## trigonal Ru₃As₂ (P-3m1, No. 164)
r²SCAN results
unit-cell volume: 76.41 Å³
number of atoms in the cell: 5
volume per atom: 15.28 Å³